- HfMn2Se6Tl3 (C2/m, No. 12): r2SCAN+rVV10 M_tot per f.u. 9.13 μB
- TaVAu6 (Cmmm): GGA-PBEsol (remark: another spin order may be lower) magnetic moment 2.01 μB/formula unit
- BaS2 (Pna21, No. 33): HSEsol total magnetic moment 0.00 μB/formula unit
- FePdW2 (Pmm2, No. 25): r2SCAN meta-GGA total magnetic moment 0.00 μB per formula unit
- Li5Mn7O16 (Pnnm, No. 58): r2SCAN+U magnetic moment per formula unit 22.00 μB
- Cr2Ir3Ru3 (Fmmm, No. 69): TASK (remark: doubtful; another spin order may be lower) total magnetic moment 2.29 μB/formula unit
- InLuMgPt (F-43m, No. 216): r2SCAN meta-GGA magnetic moment per formula unit 0.00 μB
- IrSSi (P21/c, No. 14): r2SCAN meta-GGA total spin moment 0.00 μB/formula unit
- Ta30Ir7Cu3 (Pmmm): r2SCAN meta-GGA net moment per formula unit 0.00 μB
- GeLiMgNaSe4 (I-4, No. 82): r2SCAN+rVV10 net magnetic moment 0.00 μB per formula unit
- Au3Cs2Cu3S4 (P-1, No. 2): r2SCAN+rVV10 net magnetic moment 0.00 μB per formula unit
- Au3Bi2Hg (P-6m2, No. 187): r2SCAN meta-GGA magnetic moment 0.00 μB per formula unit